Calculated properties

K2Be3As3 [P-62m]
functional: r2SCAN+rVV10
unit cell volume: 199.4 Å³
number of formula units Z: 1

AlBr2O4(ClO2) [#5]
functional: r²SCAN
unit-cell volume: 357.8 Å³
number of formula units Z: 2